| compound | space group | theory | c13 [GPa] | c33 [GPa] | c44 [GPa] | ν_H | longitudinal sound velocity v_l (polycrystalline) [km/s] | transverse elastic wave velocity in the polycrystal [km/s] |
|---|---|---|---|---|---|---|---|---|
| NaAg₄Cl₅ | I4/mmm | DFT-PBEsol | 38.69 | 74.87 | 6.02 | 0.410 | 3.471 | 1.354 |